crystal & symmetry & case & functional & remark & γ_surf [J/m^2] \\
\hline
(100) Mo₂Nb₆Ta surface & C2/m, monoclinic & 4.9 Å film & r²SCAN+SOC & doubtful: it includes the strain energy of another functional's geometry & 2.82 \\
(010) OSn surface & P2₁2₁2₁, orthorhombic & 10.9 Å film & r²SCAN & - & 0.54 \\
Ir2Al5 & P63/mmc & (10-11) surface, ending in half a plane of Al over Al and 2 Ir & r²SCAN & - & 1.84 \\
(010) BaNdS₆Sn₂ surface & Pmc2₁, orthorhombic & S-terminated, with S and Ba beneath & r²SCAN & - & 0.54 \\
(100) CoTi₃ surface & Imm2, orthorhombic & 7.1 Å film & r²SCAN & doubtful: it includes the strain energy of another functional's geometry & 2.21 \\
Pt7ZnSi2 & I4/mmm & (100) surface, 5.9 Å film & HSE06 & doubtful: it includes the strain energy of another functional's geometry & 1.82 \\
(010) Nb₃Ta₁₀ surface & P-1, triclinic & 16.2 Å film & PET-OMat-S (machine-learned potential) & - & 2.51 \\
(102) BeMgTe₂ surface & I-42d, tetragonal & - & r²SCAN+rVV10 & - & 0.48 \\
(100) calcium-ferrite-type CaGa₂O₄ surface & Pnma, orthorhombic & - & r²SCAN & - & 1.47 \\
(010) CdCsSe₃Sm surface & Cmcm, orthorhombic & - & r²SCAN+rVV10 & - & 0.31 \\
(01-12) N₂Sn₃Sr₉ surface & P-3m1, trigonal & - & r²SCAN & - & 0.67 \\
(100) BeS₃Zn₂ surface & Cmc2₁, orthorhombic & - & r²SCAN+rVV10 & - & 0.68 \\
NiMnSc2O6 & P21/c & (101) surface & r²SCAN+U & - & 1.75 \\
(11-20) Ge₂SeTe surface & R3m, rhombohedral & 6.1 Å film & LDA & doubtful: it includes the strain energy of another functional's geometry & 0.52 \\
(110) CsCl-type IrYb surface & - & 11.6 Å film & r²SCAN & - & 1.53 \\
(101) Pd₂PuSi₂ surface & I4/mmm, tetragonal & terminated by a half-occupied layer of Pu, with Pd beneath & r²SCAN & - & 1.57 \\
(101) B₄Co₄LaTh surface & F222, orthorhombic & no spin & r²SCAN & - & 1.74 \\
(010) CdCl₂OPb surface & P2₁/c, monoclinic & 18.1 Å film & r²SCAN & - & 0.22 \\
(011) Cu₂Ge₃La₂ surface & Cmcm, orthorhombic & - & r²SCAN & perhaps lowered by a distortion & 1.03 \\
(111) Fe₁₁O₂₄Ti₅ surface & P1, triclinic & - & r²SCAN & - & 1.00 \\
MgCdSe2 & P-4m2 & (112) surface & r²SCAN+rVV10 & - & 0.56 \\
(001) Ba₄InO surface & I4₁/a, tetragonal & 4.5 Å film & HSE06 & doubtful: it includes the strain energy of another functional's geometry & 0.32 \\
(100) GeLuSe₃ surface & P2₁/c, monoclinic & - & r²SCAN+rVV10 & - & 0.39 \\
(101) CuSb₂U surface & P4/nmm, tetragonal & 11.7 Å film & MACE-MPA-0 (machine-learned potential) & - & 0.78 \\
(111) Al₂NY₆ surface & Fm-3m, cubic & - & r²SCAN+rVV10 & - & 1.24 \\
(301) CuY₃ surface & Pnma, orthorhombic & - & r²SCAN & - & 1.09 \\
(001) MoRuV surface & P4/nmm, tetragonal & 9.2 Å film & MACE-MPA-0 (machine-learned potential) & - & 2.07 \\
(103) Dy₃STl surface & Pnma, orthorhombic & - & r²SCAN+rVV10 & - & 1.23 \\
NiNb2O6 & Pbcn & (310) surface & r²SCAN+U & - & 1.12 \\
Sr2OTe & Cmcm & (110) surface, 16.2 Å film & MACE-MPA-0 (machine-learned potential) & - & 0.53 \\
(110) NbRuTaW surface & F-43m, cubic & 6.7 Å film & WC & doubtful: it includes the strain energy of another functional's geometry & 3.18 \\
(011) F₂HKO₆Te₂ surface & P1, triclinic & - & r²SCAN+rVV10 & - & 0.28 \\